Q: What does r2SCAN with HSE06 band edges give for La on the Y site in Y(BH4)3 (space group Fm-3c, No. 226) (in equilibrium with the host's decomposition products) (remark: further charges may be stable)?
A: The defect formation energy at the valence band maximum (q = 0) is 0.68 eV.

Task: estimate the r2SCAN+U result for MgNi2AsO6 (space group P1) (at 300 K).
Answer: κph ∥ a 16 W/mK, lattice thermal conductivity along [010] 16 W/mK and κL,c 15 W/mK

Q: What does HSE06 + SOC give for Ag2HgSiSe4 (space group I-42m, No. 121)?
A: The thermopower S (undoped, T = 600 K) is -557 μV/K and the thermopower S (undoped, T = 900 K) is -370 μV/K.

Q: What does r2SCAN+rVV10 give for K2NaAgSe2 (space group Ibam, No. 72)?
A: The absolute value of the nuclear quadrupole coupling constant of sodium is 0.713 MHz, the highest ν_NQR(Na) is 0.374 MHz, the EFG tensor eigenvalue Vzz for Ag is 0.83 ×10²¹ V/m², the quadrupole asymmetry parameter for silver is 0.30, the EFG tensor eigenvalue Vzz for Se is 10.7 ×10²¹ V/m² and the quadrupole asymmetry parameter for selenium is 0.72.